Calculated properties

GGA-PBEsol predicts that the (010) surface of ScPdAu4 (space group C2/m) (4.3 Å film) has a DOS within ~0.2 eV of E_F of 0.662 states/eV per atom.
HSE gives SnAg4 (space group C2/m, no. 12) (remark: doubtful) a DOS within ~0.2 eV of E_F of 0.215 states/eV per atom.
LDA predicts that Nb3Co2Ge4 (space group C2/m, no. 12) has a DOS within ~0.2 eV of E_F of 0.743 states/eV per atom, a near-E_F spin polarization of -2.48 % and a largest on-site spin moment of 0.261 Bohr magnetons.
MGGAC predicts that Fe2GdSi2 (space group I4/mmm, no. 139) has a DOS within ~0.2 eV of E_F of 0.899 states/eV per atom, a near-E_F spin polarization of -45.27 % and a largest on-site spin moment of 6.866 Bohr magnetons.